Simulation summary

Q: What does r2SCAN give for Pd2PtCu4 in R-3m?
A: The unit cell volume (hexagonal axes, 21 atoms) is 277.4 Å³.